Simulation summary

Compound  Symmetry  System  Method  Remark  Result
tetragonal Cd₄N₃  I4/mmm, no. 139  -  SevenNet-l3i5 (machine-learned potential)  -  lowest optical phonon at the zone centre (negative if imaginary) 55.28 cm⁻¹
Ta(110) on Ge(110)  -  -  r2SCAN+rVV10  this method failed a lab check: work of separation  work of separation 3.29 J/m²
orthorhombic Cd₃Er  Cmcm, no. 63  dilute-limit Mn incorporation  DFT (r2SCAN)  it replaces Cd; 4f moments left out  heat of solution at saturation 0.49 eV; change of volume -3.6 Å³ per solute atom; solute moment 4.3 μB
monoclinic Mo₄EuRb₅O₁₆  P2/m, no. 10  -  r2SCAN shifted to the HSE06 gap  -  refractive index at long wavelengths 1.78; electronic permittivity 3.17; refractive index at 589 nm 1.81; birefringence at long wavelengths 0.035; birefringence at 589 nm 0.040; Abbe number 32
hexagonal Hf₆Ge₂B  P6̄2m, no. 189  -  DFT (r2SCAN)  -  nearest neighbours (Hf–B) 2.49 Å; nearest neighbours (Hf–Ge) 2.84 Å
orthorhombic barium nitridoborate  P2₁2₁2₁, no. 19  conduction-band electrons  HSE06 with spin–orbit coupling  -  highest power factor over relaxation time (300 K) 6.9 ×10¹⁰ W/(m K² s); highest power factor over relaxation time (600 K) 14 ×10¹⁰ W/(m K² s); highest power factor over relaxation time (900 K) 19 ×10¹⁰ W/(m K² s)
monoclinic MgGeO₄H₂  Pm, no. 6  -  HSE06+D3  -  calculated band gap 5.58 eV
Fe2(SeO3)3  P63/m  -  r2SCAN+rVV10  -  spin moment of Fe 3.83 μB